Simulation summary

1. B$_2$Ca$_2$O$_{12}$TeZr$_2$ (C2, no. 5), temperature: 300: Boltzmann equation in PET-MAD, on a structure that the potential relaxed and DFT didn't κ$_C$/(κ$_P$ + κ$_C$) at 300 K (phonon BTE, ML potential) 9.42 %, fraction of the scattering of heat-carrying phonons arising from four-phonon (4ph) processes at 300 K in a Boltzmann transport calculation with a machine learning interatomic potential (MLIP) 3.6 %, phonon MFP at 50% of cumulative κ$_L$ at 300 K from the Boltzmann transport equation with an MLIP 29.6 nm, aa component of the lattice thermal conductivity tensor at 300 K (phonon Boltzmann equation, ML interatomic potential) 5.76 W m⁻¹ K⁻¹, lattice thermal conductivity along the b axis at 300 K from the Boltzmann transport equation with a machine-learning potential 3.70 W m⁻¹ K⁻¹, c-axis phonon thermal conductivity κ$_{ph}$ at T = 300 K (Boltzmann transport equation, MLFF) 4.18 W m⁻¹ K⁻¹
2. amorphous Ge30Te26S24Se20: r2SCAN+rVV10 (remark: a learned potential made the glass) harmonic phonon specific heat at 500 K 0.309 kJ/(kg K), harmonic phonon specific heat at 600 K 0.312 kJ/(kg K)
3. Al$_2$As$_4$Ba$_3$ (Pnma, no. 62), at 600 K: r2SCAN+rVV10 κ$_L$ 0.68 W m⁻¹ K⁻¹, κ$_L$ (isotopically pure) 0.68 W m⁻¹ K⁻¹, lattice thermal conductivity including grain-boundary scattering (100 nm grains) 0.57 W m⁻¹ K⁻¹, thermal diffusivity α (lattice only) 0.48 mm²/s, ρc_v 1.41 MJ/(m³ K), heat-capacity-weighted anharmonic linewidth (% of frequency) 3.9
4. cristobalite-type germanium(IV) oxide (P4$_1$2$_1$2, no. 92): DFT (r2SCAN) electron band mass 0.46 mₑ
5. BaO$_6$P$_2$Rb$_2$ (C2/m, no. 12): DFT (r2SCAN) electron band mass 0.70 mₑ
6. BaNi2Bi2 (I4/mmm): DFT (r2SCAN) Fermi-level DOS projected onto Ba 5d orbitals (per eV per Ba atom) 0.49, Fermi-level DOS projected onto Ni 3d orbitals (per eV per Ni atom) 0.66, Fermi-level DOS projected onto Bi 6s orbitals (per eV per Bi atom) 0.025, Fermi-level DOS projected onto Bi 6p orbitals (per eV per Bi atom) 0.38
7. CaI2 on Bi2Te2Se: r2SCAN+rVV10 with HSE06 band edges (remark: this method failed a lab check: barrier for holes) E$_v$(Bi$_2$Te$_2$Se) - E$_v$(CaI$_2$) 1.46 eV
8. Al$_5$Mn$_2$V(100) slab (I4/mmm, no. 139), 5.7 Å film: DFT (PBEsol) mean nearest-neighbour (NN) spacing 2.568 angstrom, film thickness (nucleus to nucleus) 4.064 angstrom, shortest interatomic contact 2.500 angstrom